First-principles data

[r2SCAN+U] FrRa2Co2F9 in R3m: average Bader volume per Fr atom = 31.0 Å^3, average Bader volume per Ra atom = 26.3 Å^3, average Bader volume per Co atom = 9.3 Å^3, average Bader volume per F atom = 13.8 Å^3
[DFT (r2SCAN)] Ca2Mg5Zn4 in Immm: average Bader volume per Ca atom = 15.7 Å^3, average Bader volume per Mg atom = 12.8 Å^3, average Bader volume per Zn atom = 35.6 Å^3
[DFT (r2SCAN)] Ni5Pt2 in C2/m: average Bader volume per Ni atom = 10.3 Å^3, average Bader volume per Pt atom = 16.4 Å^3
[DFT (r2SCAN)] Li2AuTl in F-43m: average Bader volume per Li atom = 3.9 Å^3, average Bader volume per Au atom = 33.3 Å^3, average Bader volume per Tl atom = 30.3 Å^3
[r2SCAN+rVV10] C9H6N2O in P-1: average Bader volume per C atom = 10.1 Å^3, average Bader volume per H atom = 6.0 Å^3, average Bader volume per O atom = 14.0 Å^3, average Bader volume per N atom = 23.0 Å^3
[r2SCAN+rVV10] KPdUSe3 in Cmcm: average Bader volume per K atom = 20.6 Å^3, average Bader volume per Pd atom = 20.3 Å^3, average Bader volume per U atom = 19.7 Å^3, average Bader volume per Se atom = 30.9 Å^3
[DFT (r2SCAN)] Ca2AuAl3 in P6_3/mmc: average Bader volume per Ca atom = 14.1 Å^3, average Bader volume per Au atom = 35.1 Å^3, average Bader volume per Al atom = 19.8 Å^3
[r2SCAN+rVV10] orthorhombic BaI2: average Bader volume per Ba atom = 28.8 Å^3, average Bader volume per I atom = 48.2 Å^3
[r2SCAN+rVV10] C19H12O2S2 in C2/c: average Bader volume per C atom = 10.2 Å^3, average Bader volume per H atom = 6.1 Å^3, average Bader volume per O atom = 17.2 Å^3, average Bader volume per S atom = 23.4 Å^3
[DFT (r2SCAN)] Sr2MgPtO6 in Fm-3m: average Bader volume per Sr atom = 16.0 Å^3, average Bader volume per Mg atom = 4.3 Å^3, average Bader volume per Pt atom = 10.6 Å^3, average Bader volume per O atom = 12.7 Å^3
[DFT (r2SCAN)] Mg3Cu2Al in Fd-3m: average Bader volume per Mg atom = 8.0 Å^3, average Bader volume per Cu atom = 31.1 Å^3, average Bader volume per Al atom = 13.0 Å^3
[DFT (r2SCAN)] Ba2Sr3Mg2 in Cmmm: average Bader volume per Ba atom = 49.0 Å^3, average Bader volume per Sr atom = 41.4 Å^3, average Bader volume per Mg atom = 59.2 Å^3
[DFT (r2SCAN)] ScNiSb2 in P4/nmm: average Bader volume per Sc atom = 12.1 Å^3, average Bader volume per Ni atom = 14.4 Å^3, average Bader volume per Sb atom = 27.4 Å^3
[DFT (r2SCAN)] Ag9Au2Zn in P4/mmm: average Bader volume per Ag atom = 16.8 Å^3, average Bader volume per Au atom = 19.9 Å^3, average Bader volume per Zn atom = 13.8 Å^3
[r2SCAN+rVV10] SrCaCdBi2 in Cmc2_1: average Bader volume per Sr atom = 21.1 Å^3, average Bader volume per Ca atom = 17.2 Å^3, average Bader volume per Cd atom = 26.5 Å^3, average Bader volume per Bi atom = 51.2 Å^3
[r2SCAN+rVV10] BaMnSe2 in P21/c: average Bader volume per Ba atom = 27.6 Å^3, average Bader volume per Mn atom = 14.8 Å^3, average Bader volume per Se atom = 36.7 Å^3
[r2SCAN+rVV10] MgZrBi2 in P4/mmm: average Bader volume per Mg atom = 8.5 Å^3, average Bader volume per Zr atom = 19.9 Å^3, average Bader volume per Bi atom = 35.4 Å^3
[DFT (r2SCAN)] SrMgAl in Imma: average Bader volume per Sr atom = 22.0 Å^3, average Bader volume per Mg atom = 15.7 Å^3, average Bader volume per Al atom = 42.0 Å^3
[DFT (r2SCAN)] Ta3CrB8 in P6/mmm: average Bader volume per Ta atom = 11.3 Å^3, average Bader volume per Cr atom = 8.6 Å^3, average Bader volume per B atom = 8.0 Å^3
[DFT (r2SCAN)] BaLa8Co4 in I4/m: average Bader volume per Ba atom = 44.5 Å^3, average Bader volume per La atom = 33.0 Å^3, average Bader volume per Co atom = 26.6 Å^3
[r2SCAN+U] In2CrF6 in P-1: average Bader volume per In atom = 18.4 Å^3, average Bader volume per Cr atom = 11.1 Å^3, average Bader volume per F atom = 14.9 Å^3
[DFT (r2SCAN)] Ti10Sn3Bi3 in P-62m: average Bader volume per Ti atom = 13.9 Å^3, average Bader volume per Sn atom = 28.9 Å^3, average Bader volume per Bi atom = 29.8 Å^3
[DFT (r2SCAN)] Zn11GaSn in C2/m: average Bader volume per Zn atom = 15.1 Å^3, average Bader volume per Ga atom = 16.5 Å^3, average Bader volume per Sn atom = 24.1 Å^3
[DFT (r2SCAN)] MgZn2-type Mo2Ni3Si: average Bader volume per Mo atom = 13.9 Å^3, average Bader volume per Ni atom = 11.0 Å^3, average Bader volume per Si atom = 11.3 Å^3